First-principles data

Task: estimate the DFT-HSE06 result for TaWMo4CoIr (Pmm2).
Answer: unit cell volume 121.7 Å³ and number of atoms in the cell 8

Q: What does DFT-PBEsol give for zircon-type DyVO4?
A: The volume of the conventional unit cell (Z = 4) is 315.8 Å³.

Q: What does DFT-r2SCAN give for IrIn2Ga intermetallic (I41/amd)?
A: The unit cell volume (Z = 4) is 480.6 Å³.

Q: What does r²SCAN+rVV10 give for Ga2B2N3As (Pmm2)?
A: The unit-cell volume (8 atoms) is 113.5 Å³.

Task: estimate the DFT (LDA) result for Ca2GeO4 (Fddd).
Answer: volume of the unit cell (Z = 8) 749.0 Å³

Q: What does TM give for Ti2RhPdGa2 (P-6m2)?
A: The cell volume (Z = 1) is 87.91 Å³.

Task: estimate the DFT-r2SCAN result for the thallium zinc molybdenum oxide Tl2Zn3Mo6O16 (R-3m).
Answer: cell volume (hexagonal axes) 1085 Å³ and number of atoms in the cell 81

Task: estimate the DFT-r2SCAN result for Pt6AuSn (P4/mmm).
Answer: volume of the conventional unit cell 128.2 Å³, number of atoms in the cell 8 and volume per atom 16.03 Å³